## BiTeS in C2/m, +1.2% uniaxial strain along [010]
DFT (PBEsol) results
E<sub>strain</sub>: 0.533 meV atom⁻¹
σ (uniaxial, tension positive): 0.468 GPa

## Ta2WO8 in Cm, +2.25% biaxial strain in the (001) plane, other dimensions held
DFT (PBEsol) results
remark: doubtful
calculated energy band gap: 1.22 eV

## NiWO4 in P2/c, +2% biaxial strain in the (001) plane
SevenNet-0 (machine-learned potential) results
remark: not the ground state
E<sub>strain</sub>: 5.762 meV atom⁻¹
average of the two in-plane principal stresses (tension taken as positive): 4.064 GPa

## Co2NiCu2 in R-3m
EAM (force field) results
wavenumber of the lowest-lying optical phonon at the Brillouin zone centre (negative if imaginary): 71.91 cm^-1